DFT results

When Ga2AlPAs2 (space group P3m1) is calculated with DFT (LDA), the unit-cell volume (Z = 1) is 128.0 Å³ and the volume per atom is 21.34 Å³.

We ran PET-OMat-S (machine-learned potential) on Bi2FeRuO6 (space group R3) and found that its unit-cell volume (hexagonal axes) is 397.1 Å³ and its number of atoms in the cell is 30.

We ran DFT (r2SCAN) on monoclinic SrBiF$_7$ (space group P2$_1$/m, no. 11) and found that its unit-cell volume is 247.1 Å³ and its number of atoms in the cell is 18.

When rhombohedral Ta$_3$Ni$_4$ (space group R$\bar{3}$, no. 148) is calculated with EAM (force field), the unit-cell volume (hexagonal axes, Z = 6) is 559.4 Å³.

When hexagonal BaPtBi (space group P$\bar{6}$m2, no. 187) is calculated with r²SCAN+rVV10, the unit-cell volume is 92.16 Å³ and the number of formula units Z is 1.

We ran PBEsol+D3(BJ) on trigonal In$_2$PAs (space group P3m1, no. 156) and found that its unit-cell volume is 312.0 Å³ and its number of formula units Z is 3.

We ran r²SCAN+U on triclinic Mn$_2$AlO$_2$F$_3$ (space group P$\bar{1}$, no. 2) and found that its unit-cell volume (64 atoms) is 799.4 Å³.

We ran mBEEF on TaMoIr2Co4 (space group Amm2) and found that its unit-cell volume is 201.1 Å³ and its number of atoms in the cell is 16.

When rhombohedral ordered InTe$_{0.5}$Se$_{0.5}$ (space group R3m, no. 160) is calculated with PET-OMat-S+D3(BJ) (machine-learned potential), the unit-cell volume (hexagonal axes) is 385.3 Å³, the number of atoms in the cell is 12 and the volume per atom is 32.10 Å³.

We ran DFT-PBE on rhombohedral GeSe and found that its unit-cell volume (hexagonal axes, Z = 3) is 140.9 Å³.

We ran DFT (r2SCAN) on tetragonal Li$_2$SrRh$_2$ (space group I4/mmm, no. 139) and found that its unit-cell volume (Z = 2) is 188.3 Å³ and its volume per atom is 18.83 Å³.

We ran vdW-DF-C09 on orthorhombic RhCuAl$_4$ (space group Cmmm, no. 65) and found that its unit-cell volume is 200.2 Å³, its number of atoms in the cell is 12 and its volume per atom is 16.68 Å³.

We ran DFT (r2SCAN) on tetragonal VMnGa (space group I4mm, no. 107) and found that its unit-cell volume is 75.14 Å³ and its number of formula units Z is 2.

We ran SevenNet-l3i5 (machine-learned potential) on tetragonal ordered KCl$_{0.2}$Br$_{0.8}$ (space group I4/mmm, no. 139) and found that its unit-cell volume (20 atoms) is 736.9 Å³.

We ran DFT-PBE on hexagonal InTe (space group P6$_3$/mmc, no. 194) and found that its unit-cell volume is 124.5 Å³, its number of formula units Z is 2 and its volume per atom is 31.12 Å³.

We ran PET-OMat-S (machine-learned potential) on Nowotny–Juza LiCdP and found that its unit-cell volume is 230.3 Å³ and its number of atoms in the cell is 12.

We ran PET-OMat-S (machine-learned potential) on MoNi (space group P4/nmm) and found that its unit-cell volume is 53.40 Å³, its number of atoms in the cell is 4 and its volume per atom is 13.35 Å³.

We ran DFT (r2SCAN) on Li2ZnSnO4 (space group Pc) and found that its unit-cell volume is 188.3 Å³ and its number of formula units Z is 2.

When rhombohedral PbCdSTe (space group R3m, no. 160) is calculated with hybrid DFT (HSE06), the unit-cell volume (hexagonal axes, 24 atoms) is 649.9 Å³.

When D022 NbAl3 (space group I4/mmm) is calculated with DFT (LDA), the unit-cell volume (8 atoms) is 123.2 Å³ and the volume per atom is 15.40 Å³.

We ran DFT (r2SCAN) on IrPdZnIn (space group Pmmm) and found that its unit-cell volume (4 atoms) is 61.72 Å³ and its volume per atom is 15.43 Å³.

We ran vdW-DF-cx on spinel Cu$_2$GeO$_4$ (space group I4$_1$/amd, no. 141) and found that its unit-cell volume (28 atoms) is 302.6 Å³.

When monoclinic PClO$_3$ (space group P2$_1$, no. 4) is calculated with r²SCAN+rVV10, the unit-cell volume (10 atoms) is 154.0 Å³.

When trigonal Ni$_4$AsTe$_7$ (space group P3m1, no. 156) is calculated with DFT (r2SCAN), the unit-cell volume (12 atoms) is 275.6 Å³.